First-principles data

r²SCAN+rVV10 predicts that TlHgF₃ (space group Pm3̄m) has a volume of the unit cell of 91.05 Å³, a number of atoms in the cell of 5 and a volume per atom of 18.21 Å³.

DFT-PBE predicts that Al₃BC₃ (space group P6₃/mmc) has a volume of the unit cell of 161.8 Å³ and a number of formula units Z of 2.

OFR2 predicts that MnIn (space group Pm-3m) (remark: not the ground state) has a volume of the unit cell of 35.66 Å³ and a number of atoms in the cell of 2.

DFT-PBEsol predicts that Co4PdNi (space group Amm2) has a volume of the unit cell of 134.3 Å³ and a number of atoms in the cell of 12.

DFT-PBEsol gives YCd₂SbO₆ (space group R3) a volume of the unit cell (hexagonal axes, Z = 3) of 392.8 Å³ and a volume per atom of 13.09 Å³.

rVV10 predicts that AlBNSb (space group P3m1) has a volume of the unit cell of 177.9 Å³ and a number of atoms in the cell of 12.

DFT-PBEsol predicts that FeCoTi₂ (space group Fm3̄m) has a volume of the unit cell (Z = 4) of 200.3 Å³ and a volume per atom of 12.52 Å³.

DFT-r2SCAN gives Pt6Zn3Al2Ga (space group Cmmm) a volume of the unit cell (24 atoms) of 343.5 Å³ and a volume per atom of 14.31 Å³.

MACE-MPA-0 (machine-learned potential) predicts that Al₂AsBi (space group R3m) has a volume of the unit cell (hexagonal axes, 12 atoms) of 334.1 Å³.

vdW-DF2 gives AgCuCdGeS₄ (space group I4̄) a volume of the unit cell (Z = 2) of 391.8 Å³ and a volume per atom of 24.48 Å³.

DFT-r2SCAN predicts that CaTi₂IrO₈ (space group Cmmm) has a volume of the unit cell (24 atoms) of 273.8 Å³ and a volume per atom of 11.41 Å³.

DFT-r2SCAN gives AgI (space group Fm3̄m) a volume of the unit cell of 230.1 Å³ and a number of atoms in the cell of 8.

vdW-DF-cx predicts that MgMoO₄ (space group Cmcm) has a volume of the unit cell of 318.1 Å³ and a number of atoms in the cell of 24.

r²SCAN+rVV10 gives LaMnSbO (space group P4/nmm) a volume of the unit cell (8 atoms) of 170.3 Å³.

DFT-r2SCAN gives Ti₄Cr₂Al₃C₃ (space group C2/c) a volume of the unit cell (Z = 4) of 613.4 Å³.

SevenNet-0 (machine-learned potential) predicts that YInF₆ (space group Fm3̄m) has a volume of the unit cell of 630.1 Å³ and a number of atoms in the cell of 32.